{"compound": "chalcopyrite CuBSe2", "space_group": "I-42d", "method": "strained cells' levels (r²SCAN, without spin-orbit coupling)", "holes' deformation potential [eV]": 1.6}